With r2SCAN+rVV10, we obtain for triclinic C6H4O2NCl (nitrochlorobenzene) [P-1, no. 2] an average QTAIM charge of C of 0.49 e, an average QTAIM charge of H of 0.25 e, an average QTAIM charge of O of -1.23 e, an average QTAIM charge of N of -1.33 e and an average QTAIM charge of Cl of -0.17 e.